DFT results

| formula | space group | method | result |
|---|---|---|---|
| Zr2VCo2IrGeBi2 | Imm2 | DFT-r2SCAN | cell volume (18 atoms) 337.1 Å³; volume per atom 18.73 Å³ |
| monoclinic Ti2SiGe | #12 | DFT-PBEsol | cell volume V 119.3 Å³; number of formula units Z 2 |
| trigonal Al2NAs | #156 | r2SCAN+D3(BJ) | unit cell volume (12 atoms) 172.4 Å³ |
| monoclinic RhAlLi2S4 | #11 | DFT-r2SCAN | conventional cell volume (Z = 2) 272.5 Å³; volume per atom 17.03 Å³ |
| triclinic C12H8N2O4 | #2 | r2SCAN+D3(BJ) | unit cell volume 239.2 Å³; number of formula units Z 1; volume per atom 9.200 Å³ |
| CePu2O6 | P-3m1 | DFT-r2SCAN | unit cell volume 119.1 Å³; number of formula units Z 1 |
| tetragonal Zn2PtBaGe | #107 | PET-OMat-S (machine-learned potential) | unit cell volume (Z = 2) 219.7 Å³; volume per atom 21.97 Å³ |
| orthorhombic PdBa2O4 | #65 | DFT-HSE06 | unit cell volume 267.6 Å³; number of formula units Z 2 |
| orthorhombic SiGe | #51 | DFT-PBE | conventional cell volume 88.34 Å³; number of formula units Z 2 |
| Zr5Sb3S | P63/mcm | r2SCAN+rVV10 | unit cell volume (Z = 2) 374.0 Å³ |
| monoclinic CsNa2LiN12 | #5 | DFT-r2SCAN | unit cell volume 509.1 Å³; number of formula units Z 2 |
| Hg8S3Se5 | R3m | DFT-r2SCAN | unit cell volume (hexagonal axes, 48 atoms) 1354 Å³ |
| tetragonal Zn2NbSi | #123 | DFT-PBEsol | cell volume 57.24 Å³; number of formula units Z 1 |
| HfZr5N5 | C2/m | DFT-PBEsol | unit cell volume (Z = 2) 281.7 Å³ |
| TiNbZn4 | F-43m | DFT-PBEsol | unit cell volume (24 atoms) 346.7 Å³ |
| monoclinic Rb3SiTe3 | #12 | DFT-r2SCAN | conventional cell volume 1165 Å³; number of formula units Z 4; volume per atom 41.60 Å³ |